First-principles data

crystal & space group & functional & remark & relative energy vs. the P63/mmc polymorph [meV/atom] \\
\hline
Sn3Pt2 & P21/m, no. 11 & MS-PBEl & doubtful: it includes the strain energy of another functional's geometry & 94.28 \\
SrPtAs & I41md & WC & doubtful: it includes the strain energy of another functional's geometry & -16.10 \\